DFT results

compound & space group & functional & remark & total energy with respect to the I41/amd structure [meV atom⁻¹] \\
\hline
CeSn & P6₃/mmc & HSE03 & doubtful: the cells may be in different spin or electronic states, so their differences needn't come from the stated change & 357.0 \\